Calculated properties

At the r2SCAN level, the Cu 2p core level of Sr2CuO3 in Immm (reference: copper, in space group 225) (remark: Divalent Cu's line probably comes out about 2 eV too low, so even the shift's sign may be wrong) shows a core-level binding energy shift due to initial-state effects of 0.14 eV. According to r2SCAN, the inner-shell 3d electrons of Ce atoms in ceria (cerium dioxide) (reference: α-cerium, in space group 225) has a core-level binding energy shift due to initial-state effects of -0.02 eV.